Calculated properties

| Crystal | Space group | Functional | Result | experimental value |
|---|---|---|---|---|
| AlSb | F-43m | r2SCAN with spin–orbit coupling | S_undoped(600 K) with DOS scattering 472 μV K⁻¹; S_undoped(900 K) with DOS scattering 285 μV K⁻¹ | - |
| Ruddlesden–Popper Sr3Ti2O7 | - | r2SCAN | percent expansion of the a axis for 1% volume expansion 0.33; percent c-axis strain at 1% volumetric strain 0.35 | - |
| Ce2TeF4 | R-3m | r2SCAN+U | tellurium electric field gradient (V_zz) 3.25 ×10²¹ V/m²; EFG asymmetry (Te) 0.16 | - |
| MnBr2 | P-3m1 | PBE+U | formation energy -1.15 eV/atom | formation enthalpy -1.33 eV/atom (hexagonal, 298 K) |